Computed values

| compound | symmetry | system | theory | remark | result |
|---|---|---|---|---|---|
| SrMg2IrGa | P4/mmm | - | DFT (r2SCAN) | - | magnetisation μ0M 0.026 T; spin polarization at EF 56 % |
| pyrite-type MgO2 | - | +1.5% uniaxial strain along [001] | DFT (PBEsol) | - | mean atomic volume 9.5 Å³ per atom |
| CsTlTe | P3m1 | (11-20) surface, 7.5 Å film | DFT (LDA) | - | surface electron affinity (EA) 2.53 eV |
| rhombohedral B4PAsSb2 | R3m | - | DFT (LDA) | - | computed band gap Eg 0.45 eV |
| hexagonal Pr2Co2I (praseodymium cobalt iodide) | P63/mmc | (10-10) facet, Co2I-terminated, with 4 Pr beneath | r2SCAN+rVV10 | 4f moments left out | Co magnetic moment (topmost sites, within atomic spheres) 1.62 Bohr magnetons |
| orthorhombic Sr3Ag4In4 intermetallic | Immm | - | DFT (r2SCAN) | - | unscreened Drude plasma energy 3.98 eV; smallest principal Drude plasma energy ħω_p 3.48 eV; ħω of the lowest plasmon 10.03 eV; plasmonic FOM (−Re ε/Im ε) at 633 nm 0.25; solar absorptance αs (opaque) 36 %; daylight transmission at 10 nm thickness 27 % |
| tetragonal Ni2CuGa2 intermetallic | P4/mbm | - | DFT (r2SCAN) | - | nickel 3d density of states at the Fermi energy per eV per nickel atom 0.60; copper 3d density of states at the Fermi energy per eV per copper atom 0.093; gallium 4s density of states at the Fermi energy per eV per gallium atom 0.030; gallium 4p density of states at the Fermi energy per eV per gallium atom 0.27 |
| MAX-phase InZr2N | - | +0.75% uniaxial strain along [0001] | DFT (r2SCAN) | - | wavenumber of the lowest-lying optical phonon at the Brillouin zone centre (negative if imaginary) 64.72 1/cm |
| monoclinic Li2Fe3P4O14 | P21/c | - | r2SCAN+U | - | average Bader charge of Li 0.92 e; average Bader charge of Fe 1.54 e; average Bader charge of P 3.88 e; average Bader charge of O -1.57 e |
| Ni7AsP2 | I4/mmm | - | DFT (r2SCAN) | - | mean atomic volume 11.5 Å³ per atom |
| orthorhombic Sr3LaCu2O8 (strontium lanthanum copper oxide) | Amm2 | neutral La vacancy (V(La)), La-rich | DFT (r2SCAN) | - | unrelaxed E_form 13.95 eV; ΔM_net 0.0 Bohr magnetons |
| triclinic C15H10Br2O | P-1 | - | r2SCAN+rVV10 shifted to the HSE06 gap | - | direct optical absorption onset E_onset at 1 μm⁻¹ 4.81 eV; computed E_onset − Eg 0.05 eV; direct optical absorption onset E_onset at 10 μm⁻¹ 4.87 eV; absorption coefficient at 589 nm from direct transitions 0.00 per μm; photovoltaic efficiency limit of a 0.5 μm film from direct optical transitions 0.0 % |
| orthorhombic Cs2ScTe3 (cesium scandium telluride) | Cmcm | - | r2SCAN+rVV10 | - | unscreened Drude plasma energy 2.76 eV; smallest principal Drude plasma energy ħω_p 0.01 eV; ħω of the lowest plasmon 2.04 eV; interband threshold energy Eib 1.65 eV; photon-energy span of the clear window above the plasmon 0.00 eV; solar absorptance αs (opaque) 69 % |
| MgIrGa | P-6m2 | - | DFT (r2SCAN) | - | Fermi-level density of states g(EF) in the presence of SOC 0.30 per eV per atom |
| monoclinic ZnK2P4O12 | Cc | - | DFT (r2SCAN) | - | strongest IR peak position 994 1/cm; intensity of the strongest IR band 1603 km/mol; IR intensity summed over all modes 11806 km/mol; highest LO frequency of the IR-active modes 1324 1/cm |
| monoclinic AgPdTi2F11 (silver palladium titanium fluoride) | C2/m | - | DFT (r2SCAN) | has imaginary modes | phonon ω_min (imaginary modes negative) -25 1/cm; highest phonon frequency ω_max 736 1/cm; highest longitudinal-optic mode frequency at the Brillouin zone centre 736 1/cm |